DFT results

CaY₂Te₄ (calcium yttrium telluride) in P2/m
functional: r2SCAN+rVV10
net magnetic moment: 0.0 μB/atom